DFT results

When YRu2 (space group P63/mmc) is calculated with r²SCAN, from the Fermi surface, the average plasma frequency is 3.94 eV.

When beta-Mn3Al9Si is calculated with r²SCAN, from the Fermi surface, the average plasma frequency is 3.53 eV.

When Hf2CN (space group R-3m) is calculated with r²SCAN, from the Fermi surface, the average plasma frequency is 6.87 eV.

When Cu3AsS2 (space group Imm2) is calculated with r²SCAN, from the Fermi surface, the average plasma frequency is 3.98 eV.